Calculations on SrEuAmNbO6 (P-1) with r2SCAN meta-GGA yield a total magnetic moment of 13.0 μB per formula unit. With DFT (PBE), we obtain for Mn3CuAs2 (Pnma) (remark: another spin order may be lower) a total magnetic moment of 7.75 μB per formula unit. Calculations on tetragonal BaMoO4 with r2SCAN+rVV10 yield a total magnetic moment of 0.00 μB per formula unit. Calculations on Pd3Ga7 intermetallic (Im-3m) with r2SCAN meta-GGA yield a total magnetic moment of 0.00 μB per formula unit. With DFT-LDA, we obtain for C15 TaCo2 (Fd-3m) a total magnetic moment of 0.45 μB per formula unit. Calculations on D03-ordered Fe3Al with r2SCAN+rVV10 yield a total magnetic moment of 7.38 μB per formula unit. Calculations on CsInGe2Br6 (R3) with r2SCAN+rVV10 yield a total magnetic moment of 0.00 μB per formula unit. With HSEsol, we obtain for murdochite-type Ni6MnO8 (Fm-3m) (remark: not the ground state) a total magnetic moment of 15.0 μB per formula unit. With r2SCAN meta-GGA, we obtain for TiCr2Ir3 (Pmma) a total magnetic moment of 0.00 μB per formula unit. With PBE+U, we obtain for manganese rhenium oxide (Mn5Re2O12) (C2/m) (remark: another spin order may be lower) a total magnetic moment of 23.01 μB per formula unit. With DFT (PBE), we obtain for strontium nickel arsenide (SrNiAs) (P2_13) a total magnetic moment of 0.00 μB per formula unit. With RPBE, we obtain for vanadium niobium oxide (VNbO4) (I-4m2) (remark: another spin order may be lower) a total magnetic moment of 1.85 μB per formula unit. With r2SCAN meta-GGA, we obtain for MgMn2Ir4Zn intermetallic (P4/mmm) a total magnetic moment of 0.00 μB per formula unit. With r2SCAN meta-GGA, we obtain for MnFe6Al intermetallic (Cmmm) a total magnetic moment of 10.11 μB per formula unit. With r2SCAN+rVV10, we obtain for Hf4C3Br2 (R-3m) a total magnetic moment of 0.00 μB per formula unit. With r2SCANh, we obtain for GaAsO4 (Cmmm) a total magnetic moment of 0.00 μB per formula unit. Calculations on calcium phosphide (Ca5P8) (C2/m) with r2SCAN meta-GGA yield a total magnetic moment of 0.00 μB per formula unit. With r2SCAN meta-GGA, we obtain for NaMg2Pd2Pt (P4/mmm) a total magnetic moment of 0.00 μB per formula unit. Calculations on GdAsO3 (P2_1/c) with r2SCAN meta-GGA yield a total magnetic moment of 7.0 μB per formula unit. With PBEsol+SOC, we obtain for Pt7Ni intermetallic (Fm-3m) (remark: other calculations of this phase find no net moment) a total magnetic moment of 1.32 μB per formula unit. With HSE06 hybrid DFT, we obtain for lutetium actinium oxide (LuAcO3) (I4/mcm) a total magnetic moment of 0.00 μB per formula unit. With r2SCAN+rVV10, we obtain for yttrium bismuth telluride (YBiTe3) (R-3m) a total magnetic moment of 0.00 μB per formula unit. With PBE+U, we obtain for CsFeZn3F9 (P-6c2) (remark: another spin order may be lower) a total magnetic moment of 4.00 μB per formula unit. Calculations on Cs2Li3WAs3Se (Pc) with r2SCAN meta-GGA yield a total magnetic moment of 0.00 μB per formula unit.